IrSBr (Pmmn) was studied in r²SCAN+rVV10 shifted to the HSE06 gap, where its computed energy difference ΔE (absorption onset minus band gap) equals 0.02 eV and its theoretical maximum power conversion efficiency of a 0.5 μm thick solar cell from direct absorption equals 32.5 %.

LaScAu₂ (P4/mmm) was studied in DFT-r2SCAN, where its Sc NQCC (absolute value) equals 10.6 MHz and its position of the highest-frequency peak in the scandium NQR spectrum equals 2.28 MHz.